Computed values

At the r2SCAN+rVV10 level, Co₂PtSe₆ (space group C2/m) shows an energy above hull (E_hull) of 78 meV atom⁻¹, a cohesive energy per atom of 3.90 eV/atom, a total density of states (TDOS) at EF of 0.50 per eV per atom, a Sommerfeld parameter γ from the bare DOS at EF of 10.53 mJ/(mol K²), a D_calc of 7.35 g/cm³ and a formation energy E_f calculated with spin–orbit coupling (SOC) of -0.313 eV/atom.
According to r2SCAN, GaSn (space group Pm-3m) has an energy above hull (E_hull) of 231 meV atom⁻¹, a cohesive energy per atom of 2.82 eV/atom, a total density of states (TDOS) at EF of 0.49 per eV per atom, a Sommerfeld parameter γ from the bare DOS at EF of 2.30 mJ/(mol K²), a D_calc of 6.85 g/cm³ and a formation energy E_f calculated with spin–orbit coupling (SOC) of 0.235 eV/atom.
At the r2SCAN level, Au5In4Ge (space group P1) shows an energy above hull (E_hull) of 62 meV atom⁻¹, a cohesive energy per atom of 3.22 eV/atom, a total density of states (TDOS) at EF of 0.33 per eV per atom, a Sommerfeld parameter γ from the bare DOS at EF of 7.8 mJ/(mol K²), a D_calc of 11.8 g/cm³ and a formation energy E_f calculated with spin–orbit coupling (SOC) of -0.166 eV/atom.
According to r2SCAN+U, Ac2CuMnO6 (space group C2/m) has an energy above hull (E_hull) of 0.0 meV atom⁻¹, a total density of states (TDOS) at EF of 0.11 per eV per atom, a Sommerfeld parameter γ from the bare DOS at EF of 2.6 mJ/(mol K²), a D_calc of 9.09 g/cm³ and a formation energy E_f calculated with spin–orbit coupling (SOC) of -2.713 eV/atom.
At the r2SCAN level, ErTl (space group Pm-3m) (remark: 4f levels left out) shows an energy above hull (E_hull) of 21 meV atom⁻¹, a total density of states (TDOS) at EF of 0.72 per eV per atom, a Sommerfeld parameter γ from the bare DOS at EF of 3.38 mJ/(mol K²), a D_calc of 11.81 g/cm³ and a formation energy E_f calculated with spin–orbit coupling (SOC) of -0.457 eV/atom.
According to r2SCAN, Hf₂ZrC₃ (space group Pnma) has an energy above hull (E_hull) of 4 meV atom⁻¹, a cohesive energy per atom of 7.93 eV/atom, a total density of states (TDOS) at EF of 0.12 per eV per atom, a Sommerfeld parameter γ from the bare DOS at EF of 1.62 mJ/(mol K²), a D_calc of 10.56 g/cm³ and a formation energy E_f calculated with spin–orbit coupling (SOC) of -1.054 eV/atom.
At the r2SCAN level, Ba₄CuGa₃ (space group Pmm2) shows an energy above hull (E_hull) of 42 meV atom⁻¹, a cohesive energy per atom of 2.91 eV/atom, a total density of states (TDOS) at EF of 0.91 per eV per atom, a Sommerfeld parameter γ from the bare DOS at EF of 17.12 mJ/(mol K²) and a D_calc of 5.07 g/cm³.
At the r2SCAN+rVV10 level, La₄ReBr₅ (space group C2/m) shows an energy above hull (E_hull) of 49 meV atom⁻¹, a cohesive energy per atom of 4.77 eV/atom, a total density of states (TDOS) at EF of 0.48 per eV per atom, a Sommerfeld parameter γ from the bare DOS at EF of 11.2 mJ/(mol K²), a D_calc of 5.54 g/cm³ and a formation energy E_f calculated with spin–orbit coupling (SOC) of -1.529 eV/atom.